GGA-PBEsol run on orthorhombic Cd1 Hg3 Se5 Zn1 in Imm2, under 8 GPa pressure finished: lowest optical phonon frequency at Γ (imaginary shown as negative) = -27.23 cm-1
r2SCAN+rVV10 run on trigonal Bi2 Sb1 Y3 in P-3m1 finished: bulk modulus = 62 GPa
SevenNet-0 (machine-learned potential) run on cubic Ni7 Ru1 in Fm-3m (remark: without LO-TO splitting) finished: highest phonon wavenumber at q = 0 (without LO–TO splitting) = 300 cm-1
r²SCAN run on monoclinic Ga3 Ir2 La3 in C2/m finished: bare intraband plasma frequency ħω_p = 3.10 eV, smallest principal value of unscreened ħω_p = 2.75 eV, ħω of the lowest plasmon = 12.77 eV, Q_LSP (−ε′/ε″) at 633 nm = 0.05, solar absorptance at zero transmittance = 44 %, daylight transmission at 10 nm thickness = 24 %
r2SCAN+rVV10 run on orthorhombic Br2 Cl1 Pb1 Tl1 in Cmcm finished: VB1–VB2 splitting = 0.03 eV
HSE06 + spin-orbit coupling run on trigonal F2 O6 P2 Zr1 in P-3m1, electrons as charge carriers finished: S (600 K, doping 1e+18 cm⁻³) = -646 μV K⁻¹, S (600 K, doping 1e+19 cm⁻³) = -448 μV K⁻¹, S (600 K, doping 1e+20 cm⁻³) = -253 μV K⁻¹, S (600 K, doping 1e+21 cm⁻³) = -79 μV K⁻¹
r²SCAN run on monoclinic Sc2 Sn3 Te6 in C2/m finished: electronic dielectric constant = 24.26
vdW-DF-cx run on rhombohedral As2 S2 Se1 in R-3m, with the lattice vectors of Sb2S2Se finished: lowest optical phonon frequency at Γ (imaginary shown as negative) = -113.3 cm-1